{"formula": "Cd₂Hg₃S₂Te₃", "sg": "R3m, rhombohedral", "xc": "PET-OMAD-S+D3(BJ) (machine-learned potential)", "conventional cell volume (hexagonal axes, 30 atoms) [Å³]": 882.7, "volume per atom [Å³]": 29.42}
{"formula": "CsRbBr2", "sg": "P-6m2", "xc": "PET-MAD-S 1.6 (machine-learned potential)", "conventional cell volume (4 atoms) [Å³]": 179.4}
{"formula": "Cs₂HfTe₃", "sg": "C2/c, monoclinic", "xc": "PBE", "conventional cell volume (24 atoms) [Å³]": 1120}
{"formula": "AlB₂Mg", "sg": "R3m, rhombohedral", "xc": "r2SCAN", "conventional cell volume (hexagonal axes) [Å³]": 137.0, "number of formula units Z": 3}
{"formula": "Al₆CuIr", "sg": "P6̄m2, hexagonal", "xc": "PBEsol", "conventional cell volume [Å³]": 122.2, "number of atoms in the cell": 8}
{"formula": "BrClCsTl", "sg": "P4mm, tetragonal", "xc": "PET-OMAD-S (machine-learned potential)", "conventional cell volume (4 atoms) [Å³]": 157.0}
{"formula": "GeO₄Si", "sg": "Cmmm, orthorhombic", "xc": "PBE", "conventional cell volume [Å³]": 107.2, "number of formula units Z": 2, "volume per atom [Å³]": 8.935}
{"formula": "BiPb₂Se₆Ti", "sg": "R3̄, rhombohedral", "xc": "r2SCAN", "conventional cell volume (hexagonal axes, Z = 3) [Å³]": 857.4}
{"formula": "Sr6RhPd", "sg": "C2/m", "xc": "r2SCAN+rVV10", "conventional cell volume (16 atoms) [Å³]": 665.6}
{"formula": "CuPd₃Si₂Zr₃", "sg": "P6̄2m, hexagonal", "xc": "PBEsol", "conventional cell volume [Å³]": 144.4, "number of atoms in the cell": 9, "volume per atom [Å³]": 16.05}
{"formula": "Ag₇Rh", "sg": "Fm3̄m, cubic", "xc": "HISS", "conventional cell volume (32 atoms) [Å³]": 545.3}
{"formula": "HfCo3Al2", "sg": "P6/mmm", "xc": "revPBE", "conventional cell volume (6 atoms) [Å³]": 83.58}